Computed values

Formula; Space group; Method; Remark; Result
ZrIr2Zn; P4/mmm; HSE12s; -; wavenumber of the lowest-lying optical phonon at the Brillouin zone centre (negative if imaginary) 135.6 1/cm
KV3Sb5; P6/mmm; r²SCAN+rVV10; metallic, and in good metals electrons carry most of the heat; "K/G 2.66; longitudinal elastic wave velocity (vl) 3.14 km/s; shear-wave speed cs 1.57 km/s; Debye-averaged speed of sound 1.76 km/s; Debye temperature (ΘD) 178 K; glass limit of κ_lat 0.40 W/m-K"
BaMnC; P4/nmm; r²SCAN+rVV10; -; "unscreened Drude ħω_p 2.25 eV; lowest principal unscreened plasma frequency 0.78 eV; first (lowest) plasmon energy 9.64 eV; plasmonic quality factor −ε1/ε2 at 633 nm 0.08; solar absorptance of an opaque sample 54 %; luminous transmittance of a 10 nm thick film 48 %"
ordered Cs₁.₅K₀.₅WS₄; #15; HSE06+D3; -; magnetization M 0.00 μB per atom